Compound & Space group & Method & Result \\
\hline
orthorhombic Si$_2$GeO$_6$ & C222 & DFT-PBEsol & volume of the unit cell 262.2 Å³; number of formula units Z 2; volume per atom 14.57 Å³ \\
monoclinic Li$_2$Ga$_2$O(BO$_3$)$_2$ & P2$_1$/m & hybrid DFT (HSE06) & volume of the unit cell 305.2 Å³; number of atoms in the cell 26 \\
rhombohedral ordered Sr$_{1.75}$Ca$_{0.25}$N & R3m & DFT (r2SCAN) & volume of the unit cell (hexagonal axes) 1045 Å³; number of atoms in the cell 36 \\
cubic ZrCu$_2$Sn & Fm$\bar{3}$m & PBEsol+SOC & volume of the unit cell (16 atoms) 258.0 Å³ \\
orthorhombic Sc$_5$SbS$_4$ & Immm & r²SCAN+rVV10 & volume of the unit cell 381.2 Å³; number of formula units Z 2 \\
trigonal Al$_2$InB$_3$P$_3$Sb$_3$ & P31m & DFT (r2SCAN) & volume of the unit cell 242.9 Å³; number of atoms in the cell 12 \\
VRh & P4/mmm & MACE-MPA-0 (machine-learned potential) & volume of the unit cell (Z = 1) 27.38 Å³ \\
rhombohedral CsKO$_8$BrCl & R3m & DFT (LDA) & volume of the unit cell (hexagonal axes) 574.4 Å³; number of formula units Z 3 \\
SnGeSeTe & P4mm & PET-OMat-S (machine-learned potential) & volume of the unit cell 116.8 Å³; number of formula units Z 1 \\
orthorhombic TiW$_2$ & Cmmm & MACE-MPA-0 (machine-learned potential) & volume of the unit cell (12 atoms) 192.8 Å³ \\
monoclinic ordered AlP$_{0.25}$Sb$_{0.75}$ & Cm & PET-OMAD-S (machine-learned potential) & volume of the unit cell (16 atoms) 426.8 Å³ \\
Cs2CaICl3 & Immm & DFT (LDA) & volume of the unit cell 525.3 Å³; number of atoms in the cell 14 \\
HfSeS & P3m1 & r²SCAN+D4 & volume of the unit cell 72.72 Å³; number of atoms in the cell 3; volume per atom 24.24 Å³ \\
Sn2SiS4 & P21 & r²SCAN+rVV10 & volume of the unit cell 341.2 Å³; number of atoms in the cell 14 \\
tetragonal Na$_2$KPS$_4$ & I$\bar{4}$2m & DFT-PBEsol & volume of the unit cell 392.7 Å³; number of atoms in the cell 16 \\
tetragonal V$_3$WRu$_2$ & P4/mmm & PET-OMAD-S (machine-learned potential) & volume of the unit cell 80.86 Å³; number of formula units Z 1; volume per atom 13.48 Å³ \\
Mg2Zn5STe6 & R3m & DFT (r2SCAN) & volume of the unit cell (hexagonal axes, 42 atoms) 1202 Å³ \\
Mg2Pt4Pd2B & I4/mmm & vdW-DF2 & volume of the unit cell 292.0 Å³; number of atoms in the cell 18 \\
trigonal SnO$_2$ & P3$_1$21 & DFT-PBEsol & volume of the unit cell (Z = 3) 148.1 Å³; volume per atom 16.45 Å³ \\
CoSc2VN4 & P21/c & DFT (r2SCAN) & volume of the unit cell (Z = 4) 313.0 Å³ \\
monoclinic Cs$_2$Rb$_2$AuBr$_2$Cl & P2/m & DFT-PBEsol & volume of the unit cell (8 atoms) 335.4 Å³ \\
SnReS4 & C2/m & r²SCAN+rVV10 & volume of the unit cell 256.2 Å³; number of formula units Z 2 \\
orthorhombic WCo$_3$ & Pmmm & DFT-PBEsol & volume of the unit cell 45.80 Å³; number of formula units Z 1 \\
cubic Be$_3$HgTe$_4$ & P$\bar{4}$3m & r²SCAN+rVV10 & volume of the unit cell 202.1 Å³; number of formula units Z 1; volume per atom 25.26 Å³ \\
SrPbGeSe4 & Ama2 & DFT (r2SCAN) & volume of the unit cell 818.5 Å³; number of formula units Z 4 \\
D019 MoRh$_3$ & P6$_3$/mmc & MACE-MPA-0 (machine-learned potential) & volume of the unit cell (8 atoms) 114.2 Å³; volume per atom 14.27 Å³ \\
YSc2Al2N5 & R3m & DFT (r2SCAN) & volume of the unit cell (hexagonal axes) 323.7 Å³; number of atoms in the cell 30 \\
orthorhombic Rb$_2$Te$_2$ & Pbam & r²SCAN+rVV10 & volume of the unit cell (8 atoms) 308.7 Å³ \\
orthorhombic WFeAl$_2$Si$_2$ & F222 & DFT (r2SCAN) & volume of the unit cell 312.7 Å³; number of atoms in the cell 24 \\
hexagonal Ti$_3$Sb & P6$_3$/mmc & PET-OMat-S (machine-learned potential) & volume of the unit cell 142.8 Å³; number of formula units Z 2 \\
cubic MoMn$_4$Ru & F$\bar{4}$3m & DFT (r2SCAN) & volume of the unit cell 318.0 Å³; number of atoms in the cell 24; volume per atom 13.25 Å³ \\
monoclinic LuWN$_3$ & C2/m & DFT (r2SCAN) & volume of the unit cell 278.1 Å³; number of formula units Z 4 \\